DFT results

Calculations on ordered CdTe$_{0.25}$Se$_{0.75}$ (P$\bar{4}$3m, no. 215) with derived from AMSET without the carriers' screening of phonons (r2SCAN's bands fitted to HSE06's, with spin-orbit coupling), and from the phonons' Boltzmann equation (r2SCAN+rVV10) yield a peak figure of merit with holes at 600 K for the lattice scaled from 300 K of 0.277.
Calculations on wurtsalt ZnZrN$_{2}$ with derived from AMSET without the carriers' screening of phonons (r2SCAN's bands fitted to HSE06's, with spin-orbit coupling), and from the phonons' Boltzmann equation (r2SCAN) yield a peak figure of merit with holes at 600 K for the lattice scaled from 300 K of 0.134.
With derived from AMSET without the carriers' screening of phonons (r2SCAN's bands fitted to HSE06's, with spin-orbit coupling), and from the phonons' Boltzmann equation (r2SCAN), we obtain for Ag$_{2}$CdGeS$_{4}$ (Pna2$_{1}$, no. 33) a peak figure of merit with holes at 600 K for the lattice scaled from 300 K of 0.67.
Calculations on Sr3SbBr3 (Pm-3m) with derived from AMSET without the carriers' screening of phonons (r2SCAN's bands fitted to HSE06's, with spin-orbit coupling), and from the phonons' Boltzmann equation (r2SCAN+rVV10) yield a peak figure of merit with holes at 600 K for the lattice scaled from 300 K of 0.176.
With derived from AMSET without the carriers' screening of phonons (r2SCAN's bands fitted to HSE06's, with spin-orbit coupling), and from the phonons' Boltzmann equation (r2SCAN), we obtain for Zn$_{2}$AuGaTe$_{4}$ (I$\bar{4}$2m, no. 121) (temperature: 600, bands: hse06, carriers: holes, doping: 19) a peak figure of merit with holes at 600 K for the lattice scaled from 300 K of 0.99.